Calculated properties

Calculations on Sr2NbN3 [Cmc21] with DFT (r2SCAN) yield a largest longitudinal e of 1.09 C/m², a largest longitudinal d of 22.9 pC/N, a largest shear d of 26.3 pC/N, a size of hydrostatic d of 5.2 pC/N, a largest longitudinal g of 148 mV m/N and a largest thickness coupling k2 of 8.7 %. With r2SCAN+rVV10 and r2SCAN, we obtain for monoclinic Mg3TeSe2 [Cc, no. 9] a largest longitudinal e of 0.25 C/m², a largest longitudinal d of 5.3 pC/N, a largest shear d of 9.3 pC/N, a size of hydrostatic d of 0.1 pC/N, a largest longitudinal g of 84.3 mV m/N and a largest thickness coupling k2 of 1.3 %.